Computed values

We ran mBJ on β-HgS (F-43m, no. 216) (uniaxial strain ∥ [110]: +3.6%) and found that its threshold energy for strong absorption (10 per micrometer) is 2.194 eV, its optical reflectivity at a wavelength of 589 nm is 21.56 %, its index of refraction n for 589 nm light is 2.650, its optical extinction coefficient at a wavelength of 589 nm is 0.439, its index of refraction n for 193 nm light is 2.414 and its optical extinction coefficient at a wavelength of 193 nm is 0.768. Experiment gives unstrained HgS (F-43m) a refractive index of 3.37 (at 589 nm, cation coordination 4, mean if anisotropic).
When SnHgCu2S4 (I-42m, no. 121) (6 GPa) is calculated with GW (G0W0@HSE06), the threshold energy for strong absorption (10 per micrometer) is 1.894 eV, the optical reflectivity at a wavelength of 589 nm is 30.11 %, the index of refraction n for 589 nm light is 3.281, the optical extinction coefficient at a wavelength of 589 nm is 0.673, the index of refraction n for 193 nm light is 2.248 and the optical extinction coefficient at a wavelength of 193 nm is 1.676.
When NaKRbAs (P63mc, no. 186) (fixed RbKNaSb cell) is calculated with r²SCAN, the threshold energy for strong absorption (10 per micrometer) is 1.678 eV, the optical reflectivity at a wavelength of 589 nm is 37.44 %, the index of refraction n for 589 nm light is 2.793, the optical extinction coefficient at a wavelength of 589 nm is 1.863, the index of refraction n for 193 nm light is 0.921 and the optical extinction coefficient at a wavelength of 193 nm is 0.598.
We ran r²SCAN on CdAg2CsF5 (Immm, no. 71) and found that its threshold energy for strong absorption (10 per micrometer) is 4.797 eV, its optical reflectivity at a wavelength of 589 nm is 6.828 %, its index of refraction n for 589 nm light is 1.708, its optical extinction coefficient at a wavelength of 589 nm is 0.004, its index of refraction n for 193 nm light is 1.788 and its optical extinction coefficient at a wavelength of 193 nm is 0.391.